Computed values

1. hexagonal Ga2Y [P6/mmm, no. 191]: DFT-r2SCAN cell volume 62.48 Å³, number of atoms in the cell 3
2. orthorhombic Ca2CuIn [Amm2, no. 38]: DFT-r2SCAN cell volume (Z = 40) 4211 Å³, volume per atom 26.32 Å³
3. monoclinic C2Sc2V [C2/c, no. 15]: DFT-r2SCAN cell volume 271.6 Å³, number of formula units Z 4
4. orthorhombic Ce4GaS9Sb [Aea2, no. 41]: DFT-r2SCAN cell volume (Z = 8) 2903 Å³, volume per atom 24.19 Å³
5. trigonal K2O3Te [P-3, no. 147]: DFT-r2SCAN cell volume 241.6 Å³, number of atoms in the cell 12, volume per atom 20.13 Å³
6. cubic V3W5 [Im-3m, no. 229]: vdW-DF2 cell volume (Z = 2) 254.4 Å³, volume per atom 15.90 Å³
7. tetragonal GeNbSc [I4/mmm, no. 139]: DFT-r2SCAN cell volume 226.3 Å³, number of atoms in the cell 12
8. trigonal BeSe6Zn5 [P3m1, no. 156]: DFT-HSE06 cell volume 265.7 Å³, number of formula units Z 1
9. hexagonal Ru3SiY2 [P63/mmc, no. 194]: DFT-r2SCAN cell volume (12 atoms) 209.0 Å³, volume per atom 17.42 Å³
10. monoclinic AuBi3Sn2 [Cc, no. 9]: DFT-PBEsol cell volume (24 atoms) 877.7 Å³, volume per atom 36.57 Å³
11. Sr2Ag3Ga [Fmmm]: DFT-r2SCAN cell volume (48 atoms) 1272 Å³
12. NiO [Fm-3m]: DFT-HSE06 cell volume (8 atoms) 72.80 Å³